Computed values

Q: What does r2SCAN give for Zr<sub>4</sub>CoCu<sub>3</sub> intermetallic in #25?
A: The volume of the unit cell is 138.2 Å³ and the number of atoms in the cell is 8.

Q: What does MACE-MPA-0 (machine-learned potential) give for Ni<sub>3</sub>AgAl<sub>4</sub> intermetallic in #65?
A: The volume of the unit cell is 208.7 Å³, the number of atoms in the cell is 16 and the volume per atom is 13.04 Å³.

Q: What does GAM give for scandium sesquiselenide in #12?
A: The volume of the conventional unit cell is 513.1 Å³, the number of atoms in the cell is 20 and the volume per atom is 25.65 Å³.

Q: What does GFN1-xTB (tight binding) give for Ge<sub>3</sub>Si<sub>5</sub> in #215?
A: The cell volume V (8 atoms) is 182.7 Å³.